DFT results

Ni6Ga8Si (space group R-3) by r2SCAN meta-GGA => 3p-projected electron count per Si site in the occupied bands 2.8, centre of gravity of the occupied Si 3p states with respect to the Fermi energy -4.73 eV
tetragonal YFeO4 (space group I41/amd) by r2SCAN+U => volume magnetization μ_0M 0.44 T
monoclinic EuAgW2O8 (space group C2/m) by r2SCAN meta-GGA => calculated smallest valence-to-conduction band separation at the same k-point 0.26 eV, calculated electronic band gap E_g with SOC included 0.25 eV
VRh (space group Cmmm) by r2SCAN meta-GGA => E_f -0.42 eV atom⁻¹
orthorhombic Pt3Ge2 (space group Cmcm), substitutional Sn on the Ge site (Sn_Ge) (7-fold site), on 1 of 12 sublattice sites by r2SCAN meta-GGA => electronic density of states near the Fermi level (within about 0.4 eV) 0.373 states/eV per atom
monoclinic Rh2Pt8Zn (space group C2/m) by r2SCAN meta-GGA => plasma energy ħω_p 3.78 eV, root-mean-square Fermi velocity 2.54 ×10⁵ m/s, resistivity–mean free path product (ρλ) 10.0 ×10⁻¹⁶ Ω m², lowest free-carrier plasma energy 3.35 eV, maximum plasma frequency 4.23 eV, ρ_0λ along the best axis 7.91 ×10⁻¹⁶ Ω m²
Td-molybdenum(IV) telluride, (001) slab, terminated by Te over Te and Mo by r2SCAN+rVV10 => mean surface energy γ 0.18 J/m², E_cleav 22.7 meV/Å^2, azimuthally averaged mean surface stress (tensile > 0) 0.3 N/m
triclinic C6H10Cu4I4N8S2 (space group P-1) by r2SCAN+rVV10 => 3d-projected electron count per Cu site in the occupied bands 9.8, mean energy of the filled copper 3d states measured from the valence band edge -1.46 eV, 2p-projected electron count per C site in the occupied bands 2.6, mean energy of the filled carbon 2p states measured from the valence band edge -6.95 eV, 2p-projected electron count per N site in the occupied bands 2.7, mean energy of the filled nitrogen 2p states measured from the valence band edge -6.31 eV
Cs3Cu2HgF9 (space group C2) by r2SCAN+U => shortest Cu–F distance 1.87 Å, shortest Hg–F distance 2.25 Å, shortest Cs–F distance 2.96 Å
L12 trinickel silicide by revPBE+D3 => polycrystalline shear modulus G 126 GPa, polycrystalline Young's modulus E 323 GPa, aggregate Poisson's ratio 0.281, elastic stiffness c11 358 GPa, elastic stiffness c12 189 GPa, elastic stiffness c13 189 GPa [experiment: Young's modulus 139.3 GPa]
tetragonal Cu2CdTiS4 (space group I-42m) by PET-MAD-S 1.6 (machine-learned potential) (remark: without LO-TO splitting) => highest phonon wavenumber at q = 0 (without LO–TO splitting) 399 cm⁻¹
tetragonal NaPb4LaSe6 (space group I41/amd), temperature: 600, bands: hse06, carriers: holes, doping: 19 by AMSET without the carriers' screening of phonons (r2SCAN's bands fitted to HSE06's, with spin-orbit coupling) => thermoelectric power from AMSET for 10¹⁹ holes/cm³ at 600 K 340 μV/K, (S²σ)_max for hole doping (AMSET, T = 600 K) 11.5 μW/(cm K²), AMSET best-axis power factor S²σ at optimal hole doping at 600 K 17.1 μW/(cm K²), ratio of the maximum p-type power factor along the best axis to the worst-axis power factor at the same carrier concentration (AMSET, 600 K) 87.0, ZT_max (p-type, T = 600 K, κ_ph assumed) 0.50